Simulation summary

Ni₆RhGa [C2/m, no. 12] was studied in DFT-r2SCAN, where its energy above hull equals 72 meV/atom, its cohesive energy equals 4.64 eV/atom, its states at Fermi level equals 1.03 per eV per atom, its unenhanced Sommerfeld coefficient equals 19.44 mJ/(mol K²) and its density equals 9.65 g/cm³.